- ordered Sr$_{0.5}$Ca$_{1.5}$Ag$_{3}$Al [R3m, rhombohedral]: PBEsol enthalpy of formation -0.31 eV/atom
- Sn$_{2}$Hg$_{2}$Ag$_{4}$SOTe$_{6}$ [Cm, monoclinic]: r2SCAN enthalpy of formation -0.23 eV/atom
- InScTeSe [Pm, monoclinic], superlattice with 2/2 periodicity: PBEsol enthalpy of formation -0.96 eV/atom
- Ga$_{12}$AgCa$_{2}$ [P4/nbm, tetragonal]: r2SCAN enthalpy of formation -0.26 eV/atom
- ordered Hf$_{0.5}$Ti$_{0.5}$ZrCoSi$_{3}$ [Cm, monoclinic]: r2SCAN (remark: doubtful: it includes the strain energy of another functional's geometry) enthalpy of formation -0.34 eV/atom
- Al$_{9}$Co$_{4}$Y$_{11}$ [Cmmm, orthorhombic]: r2SCAN enthalpy of formation -0.38 eV/atom
- Cu$_{2}$NiAl$_{2}$ [I4/mmm, tetragonal]: r2SCAN enthalpy of formation -0.41 eV/atom
- Mo$_{3}$P$_{4}$O$_{16}$ [P2$_{1}$/c, monoclinic]: r²SCAN+U enthalpy of formation -2.26 eV/atom
- GaZn$_{2}$Cu [P4/mmm, tetragonal]: PBEsol enthalpy of formation -0.01 eV/atom
- W$_{2}$Nd$_{3}$Li$_{3}$O$_{12}$ [Ia$\bar{3}$d, cubic]: r2SCAN enthalpy of formation -2.96 eV/atom
- Cd8S6TeSe [Pm]: HSE06 enthalpy of formation -0.75 eV/atom
- ordered PbSe$_{0.5}$Te$_{0.5}$ [P4/mmm, tetragonal]: WC (remark: doubtful: it includes the strain energy of another functional's geometry) enthalpy of formation -0.41 eV/atom
- Nb$_{3}$BaO$_{8}$ [C2/m, monoclinic]: r2SCAN enthalpy of formation -2.94 eV/atom
- ZnPd$_{2}$Hf [P6$_{3}$/mmc, hexagonal]: LDA (remark: doubtful: it includes the strain energy of another functional's geometry) enthalpy of formation -0.66 eV/atom
- AgNi$_{9}$Fe$_{2}$ [P4/mmm, tetragonal]: r2SCAN enthalpy of formation 0.00 eV/atom
- Co$_{2}$NiSe$_{6}$ [C2/m, monoclinic]: r²SCAN+rVV10 enthalpy of formation -0.30 eV/atom